Simulation summary

## CaCoIrSi2 (I-4m2)
PET-OMat-S (machine-learned potential) results
lowest optical-branch frequency at the BZ center (negative for an imaginary mode): 171.8 cm-1

## Br3H3LuN (P-1)
r2SCAN+rVV10 results
1s orbital population per H atom (occupied states): 0.4
VBM-referenced center of mass of the occupied H 1s partial DOS: -6.29 eV
4p orbital population per Br atom (occupied states): 5.4
VBM-referenced center of mass of the occupied Br 4p partial DOS: -1.34 eV

## Na3Fe2S4 (Pnma)
r²SCAN results
mean onsite force constant of the sodium atoms: 30 N/m
mean onsite force constant of the iron atoms: 170 N/m
mean onsite force constant of the sulfur atoms: 111 N/m

## tetragonal BH4Na (P42/nmc), point defect Si_B, host decomposition products as atomic reservoirs
r2SCAN with HSE06 band edges results
remark: further charges may be stable
formation energy in the +1 charge state with the Fermi level at the valence band maximum: -2.13 eV
formation energy in the 0 charge state with the Fermi level at the valence band maximum: 3.03 eV
formation energy in the -1 charge state with the Fermi level at the valence band maximum: 8.18 eV

## AlN3SiSr (P21)
r2SCAN with the gap of HSE06, with independent particles results
maximum refractive index over all polarization directions at a wavelength of 450 nm: 2.20

## CaZn2As2 (P-3m1), interstitial Zn, in the growth that favours it most
r2SCAN with HSE06 band edges results
remark: further charges may be stable
formation energy in the +2 charge state with the Fermi level at the valence band maximum: 1.56 eV
formation energy in the +1 charge state with the Fermi level at the valence band maximum: 1.75 eV
formation energy in the 0 charge state with the Fermi level at the valence band maximum: 2.27 eV

## BO3Y (Ama2)
HSE results
calculated VBM–CBM gap: 6.36 eV

## Y3Zn3Si2 (Cmcm)
r²SCAN results
elastic stiffness constant C44: 50.0 GPa
elastic stiffness constant C55: 68.9 GPa
elastic stiffness constant C66: 55.0 GPa

## BaCaFeSe3 (Cmcm)
HSE results
calculated smallest direct gap: 2.50 eV

## AgCuPd4 (P4/mmm)
r²SCAN results
bulk resistivity times mean free path along the axis where the product is largest: 13.2 ×10⁻¹⁶ Ω m²

## O4PoTi (Cmc21)
HSE06, on the structure from HSEsol results
optical dielectric constant ε_∞ calculated with HSE06: 5.56

## filled skutterudite As12Ru4Sr
r²SCAN results
calculated VBM–CBM gap: 0.00 eV

## Ag3CuTeS (P21), (10-1) surface
r2SCAN+rVV10 results
remark: perhaps lowered by a distortion
surface energy per unit area: 0.41 J m-2

## Ag2CaSn (Fm-3m)
r²SCAN results
reflectivity for light of wavelength 450 nm: 67 %
reflectivity for light of wavelength 550 nm: 73 %
reflectivity for light of wavelength 633 nm: 63 %
reflectivity for light of wavelength 650 nm: 61 %

## K3La3Se8U (R-3m)
r2SCAN+rVV10 results
abs(m_spin) on U (SOC): 1.86 Bohr magnetons

## Al3RuY10 (P63/mmc)
r²SCAN results
remark: metallic, and in good metals electrons carry most of the heat
Pugh's ductility index (B/G): 2.11
compressional wave velocity: 4.37 km s⁻¹
transverse speed of sound: 2.36 km s⁻¹
average sound velocity: 2.63 km s⁻¹
Debye temp.: 260 K
minimum phonon thermal conductivity: 0.56 W/m-K

## Bi4EuMg2Sr (Cmcm)
GGA-PBEsol results
D_calc: 7.833 g/cm3
mean NN distance: 3.161 Å
a: 6.488 Å
unit-cell parameter b: 22.65 Å
unit-cell edge length c: 6.487 Å
mean bond length at the Eu site for 12-fold coordination: 3.590 Å

## Ru5ScV4 (P4/mmm), (110) face, 6.4 Å thick film
r²SCAN results
surface energy per unit area: 2.38 J m-2

## Ag2CdS2Se2Sn (Fmm2)
HSE results
ΔH_f: -0.45 eV atom⁻¹

## CrRu4Ti5 (P4/mmm)
r²SCAN results
average Bader volume of Ti: 9.5 Å^3
average Bader volume of Cr: 16.9 Å^3
average Bader volume of Ru: 19.9 Å^3

## PtSnY (Pnma)
r²SCAN results
ΔH_f: -1.17 eV atom⁻¹

## AgSe2Tb (I41md)
r2SCAN + spin-orbit coupling results
remark: The undoped crystal's own electrons and holes change the coefficient by 10 μV/K or more up to 10¹⁸ per cm³ at 900 K, and the second set's often at heavier doping and lower temperature too. Those values hang on the gap, and on giving electrons and holes the same relaxation time. r2SCAN usually makes a gap too narrow. In the DFT code and without spin-orbit coupling, HSE06 gives these bands a gap of 1.43 eV
undoped a-axis Seebeck coefficient at 600 K: 59 μV K⁻¹
undoped a-axis Seebeck coefficient at 900 K: 122 μV K⁻¹
Seebeck coefficient S_c of the undoped material at 600 K: -843 μV K⁻¹
Seebeck coefficient S_c of the undoped material at 900 K: -602 μV K⁻¹

## LaO3Tl (P63/mmc)
r²SCAN results
ΔH_f: -2.27 eV atom⁻¹

## KPaPdS3 (Cmcm)
r²SCAN results
shear modulus G: 24.1 GPa
E: 60.4 GPa
ν: 0.25
D_calc: 5.51 g/cm3
hydrostatic bulk modulus: 36.3 GPa
universal anisotropy index A^U: 2.2